Simulation summary

Mg3NiO4 (Pm-3m, cubic), temperature: 300, grain: 20 by r2SCAN+U → relative weight of four-phonon processes in the scattering of heat-conducting phonons at 300 K (r2SCAN+U Boltzmann transport) 6.1 %, MFP above which phonons contribute half of κL at 300 K from the Boltzmann transport equation with r²SCAN+U 204.5 nm